Calculated properties

According to r²SCAN+rVV10, TaNSe [R3̄m] has a volume of the unit cell (hexagonal axes, 18 atoms) of 297.2 Å³.
At the DFT (PBEsol) level, TaSiC₂ [P6₃mc] shows a volume of the unit cell of 97.60 Å³ and a number of atoms in the cell of 8.
According to DFT (PBEsol), GaZnTaGe [I4̄m2] has a conventional cell volume of 122.5 Å³ and a number of atoms in the cell of 8.
According to PET-OMat-S (machine-learned potential), ScZn2Si [P4/mmm] has a unit cell volume (4 atoms) of 64.50 Å³.
According to DFT (PBEsol), CrB-type VB has a volume of the conventional unit cell of 70.82 Å³, a number of atoms in the cell of 8 and a volume per atom of 8.852 Å³.
According to rigid-ion Morse (force field), Sn₂CaBaO₆ [P4/mmm] has a cell volume V of 134.9 Å³ and a number of formula units Z of 1.
At the hybrid DFT (HSE06) level, SrY2F8 [P4/mmm] shows a conventional cell volume (Z = 1) of 171.0 Å³.
According to LAK, half-Heusler PdMgSb has a conventional cell volume of 260.9 Å³ and a number of atoms in the cell of 12.